Simulation summary

formula; symmetry; theory; remark; formation energy per atom [eV per atom]; observed
monoclinic HfTi2NiPd3As4; Pm; r²SCAN; -; -0.78; -
tetragonal HfNb2Re3; P4/mmm; r²SCAN; -; -0.38; -
orthorhombic BaAl2Se2Te2; Cccm; PBEsol; -; -1.06; -
α-NiS; -; revPBE; -; -0.19; formation enthalpy -92.8 kJ/mol (NiAs type, 298 K)
orthorhombic Mn2NiAl2B2; Cmmm; r²SCAN; -; -0.48; -
monoclinic Sn2PtS4Se2; C2/m; LDA; doubtful: it includes the strain energy of another functional's geometry; -0.51; -
triclinic C5H12MnN2O9; P-1; r2SCAN+U+rVV10; -; -0.91; -
orthorhombic Ru2Si3; -; r2SCAN+rVV10; -; -0.63; -